Ga4 In8 N1 P1 Sb10 in P3m1
functional: r²SCAN
volume of the conventional unit cell (24 atoms): 733.8 Å³

Sc₃Al₂N₅ (scandium aluminum nitride) in R3̄m
functional: GGA-PBE
volume of the conventional unit cell (hexagonal axes): 309.4 Å³
number of formula units Z: 3

cesium orthotitanate in C2/m
functional: GGA-PBEsol
volume of the conventional unit cell: 429.7 Å³
number of formula units Z: 2

Mg₄HgS₅ (magnesium mercury sulfide) in R3m
functional: HSE
volume of the conventional unit cell (hexagonal axes): 700.2 Å³
number of formula units Z: 3
volume per atom: 23.34 Å³

C1 Mo1 N4 Ti4 in Imm2
functional: GGA-PBE
volume of the conventional unit cell: 195.8 Å³
number of atoms in the cell: 20

Hf₂VSi₂ (hafnium vanadium silicide) in P4/mbm
functional: PET-OMat-S (machine-learned potential)
volume of the conventional unit cell (10 atoms): 166.1 Å³

vanadium nitride in P6₃/mmc
functional: GGA-PBE
volume of the conventional unit cell: 34.82 Å³
number of formula units Z: 2

C3 Ge1 Si2 in Cm
functional: GGA-PBEsol
volume of the conventional unit cell: 135.1 Å³
number of atoms in the cell: 12

intermetallic Sr₆Rh in Pnma
functional: r²SCAN+D3
volume of the conventional unit cell: 1328 Å³
number of formula units Z: 4
volume per atom: 47.44 Å³

CaSnAs (calcium tin arsenide) in P4/nmm
functional: r²SCAN
volume of the conventional unit cell (6 atoms): 155.4 Å³

TlHgCl₃ (thallium mercury chloride) in Pnma
functional: r²SCAN
volume of the conventional unit cell (Z = 4): 565.8 Å³

Sr4RhAg3 in R-3m
functional: HSE
volume of the conventional unit cell (hexagonal axes, 24 atoms): 692.9 Å³
volume per atom: 28.87 Å³

Ti4V3Fe5 in Amm2
functional: r²SCAN
volume of the conventional unit cell: 325.0 Å³
number of atoms in the cell: 24

Ge2 Si1 Sn3 in P3m1
functional: DFT-LDA
volume of the conventional unit cell: 160.6 Å³
number of atoms in the cell: 6
volume per atom: 26.77 Å³

Ge2 Si1 Sn1 Te8 in P4̄
functional: GGA-PBEsol
volume of the conventional unit cell: 400.9 Å³
number of formula units Z: 1
volume per atom: 33.40 Å³

BaSrZr2O6 in Cmmm
functional: r²SCAN
volume of the conventional unit cell: 289.4 Å³
number of atoms in the cell: 20